Benchmark for Th3N4 (R-3m)

Formation energy
- calculated, AM05: -1.581 eV/atom
- calculated, HSE06: -1.698 eV/atom
- calculated, PET-OMat (a learned potential that was trained on PBE), at its own relaxed structure and not DFT's: -1.604 eV/atom
- calculated, PBE0: -1.738 eV/atom
- calculated, rVV10: -1.711 eV/atom
- calculated, PET-OMATPES (a learned potential that was trained on r2SCAN), at its own relaxed structure and not DFT's: -1.852 eV/atom
- calculated, SCAN: -1.805 eV/atom
- calculated, PBEsol: -1.69 eV/atom
- calculated, PBE: -1.582 eV/atom
- calculated, r2SCANh: -1.869 eV/atom
- calculated, BEEF-vdW, with its ensemble's spread: -1.587 eV/atom
- calculated, vdW-DF-cx: -1.746 eV/atom
- calculated, r2SCAN: -1.84 eV/atom
- calculated, LDA: -1.871 eV/atom
- experiment: -309 kcal/mol, or -1.914 eV/atom (formation enthalpy, 298 K)
- experiment: -310 kcal/mol, or -1.92 eV/atom (formation enthalpy, 298 K)

Heat capacity at 300 K
- calculated, r2SCAN, quasi-harmonic to first order, at constant pressure, with the electrons' part, if any: 149.1 J/(K mol Th3N4)
- experiment: 37.1 cal/(mol K) (heat capacity, 293 K)
- experiment: 156 J/(mol K) (heat capacity, 298 K)

Lattice constant c
- calculated, PBE0: 27.41 Å
- calculated, HSE06: 27.39 Å
- calculated, SCAN: 27.36 Å
- calculated, vdW-DF3-opt2: 27.14 Å
- calculated, r2SCAN: 27.47 Å
- calculated, rev-vdW-DF2: 27.2 Å
- calculated, PBE: 27.48 Å
- calculated, LDA: 26.65 Å
- calculated, revPBE: 27.69 Å
- calculated, optB86b-vdW: 27.16 Å
- calculated, r2SCAN-L: 27.47 Å
- calculated, PBEsol: 26.92 Å
- calculated, r2SCAN+D4: 27.33 Å
- calculated, MS2: 27.06 Å
- experiment: 27.385 Å (hR7)